Simulation summary

rhombohedral SrHg₃Ti₄O₁₂ in R3, No. 146
functional: G0W0 from r²SCAN, before the exciton
calculated G0W0 band gap without excitonic effects: 2.81 eV

6H-Ba₄Ta₂O₉ in P6₃/m, No. 176
functional: r²SCAN
α_a (300 K): 11.7 10⁻⁶/K
b-axis CTE at room temperature: 11.7 10⁻⁶/K
c-axis CTE at room temperature: -6.6 10⁻⁶/K

cubic ThAl₂ in Fd3̄m, No. 227
functional: r²SCAN
absorption cross section per particle volume (C_abs/V) for a small sphere immersed in water, 400 to 700 nm: 10 μm²/μm³
absorption cross section per particle volume (C_abs/V) for a small sphere immersed in water, 700 to 1350 nm: 3.0 μm²/μm³

ZnMnSnF6 in P-31c, 119Sn Mössbauer spectrum
functional: r²SCAN
Sn isomer shift relative to CaSnO₃ or SnO₂: 4.58 mm/s
Sn quadrupole splitting: 0.06 mm/s
V_zz(Sn): -0.69 ×10²¹ V/m²
EFG asymmetry (Sn): 0.00

orthorhombic ZrSn₃O₈ in Pmmm, No. 47, temperature: 300
functional: Boltzmann equation in r²SCAN
average lattice thermal conductivity at room temperature (r2SCAN): 31.9 W/(m K)
300 K lattice thermal conductivity (LTC) in the lowest-κ direction from r2SCAN Boltzmann transport calculations: 26.32 W/(m K)
ratio of largest to smallest principal lattice thermal conductivity at room temperature from the phonon Boltzmann equation at the r²SCAN level: 1.60
mean relative spectral width of the phonon modes at room temperature from Boltzmann transport theory at the r²SCAN level: 1.00 %
fraction of the phonon thermal conductivity carried by interband tunneling at room temperature (r2SCAN BTE): 1.00 %

L12 LaSn3 in Pm-3m
functional: r²SCAN
average La vibrational frequency ω_av: 90 cm⁻¹
average Sn vibrational frequency ω_av: 80 cm⁻¹

monoclinic Tm(NO₃)₃ in P2₁/c, No. 14, (101) surface, terminated by O (out of NO₃) over O (out of NO), a half layer of O, N (out of NO), TmO, NO₂ (out of NO₃) and NO₂
functional: r²SCAN+rVV10
specific surface energy: 0.3 J/m²

tetragonal Nb₂Cu in P4/nmm, No. 129
functional: r²SCAN
mean atomic volume: 16 Å^3/atom

triclinic Hf₂MoO₆ in P1̄, No. 2
functional: r²SCAN+U
absolute difference between majority- and minority-spin VBM energies: 1.42 eV
opposite-spin conduction band edge above the CBM: 0.76 eV

BiSc5Te4 in Immm
functional: r²SCAN+rVV10
unscreened free-electron (Drude) plasma energy: 4.32 eV
minimum Drude plasma frequency over polarization directions: 3.94 eV
lowest bulk plasmon energy: 16.84 eV
solar absorptivity of the opaque material: 56 %
visible light transmittance of a 10 nm film: 55 %
spectral width of the indefinite-permittivity range: 0.00 eV

monoclinic Li₂In₂GeS₆ in Cc, No. 9
functional: r²SCAN
largest longitudinal component of the piezoelectric stress tensor in any direction: 0.24 C/m²
longitudinal d_max: 5.5 pC/N
maximum shear piezoelectric coefficient d: 10.9 pC/N
magnitude of the hydrostatic piezoelectric strain constant: 1.3 pC/N
maximum longitudinal g coefficient: 69.5 mV m/N
max. coupling kt²: 1.2 %

cubic V₂Ni₂₁B₆ in Fm3̄m, No. 225
functional: r²SCAN
net spin moment: 0.0 μB/atom

triclinic Nb₃V(PO₄)₆ in P1, No. 1
functional: r²SCAN+U shifted to the HSE06 gap
n at 589 nm along the indicatrix axis 55° from the crystallographic c axis: 1.85
refractive index at 589 nm in a direction 44° from the b axis: 1.86
refractive index at 589 nm for light polarized at 10° to a: 1.87

triclinic YMnGeO₅ in P1̄, No. 2
functional: r²SCAN+U
c_V(298 K): 0.502 J/(g K)

CsNaIn2Bi2 in P-3m1
functional: r²SCAN+rVV10
DOS(E_F) (with SOC): 0.21 per eV per atom

trigonal V₂Mn₄Al₃ in P3̄m1, No. 164
functional: r²SCAN
mean atomic volume: 14 Å^3/atom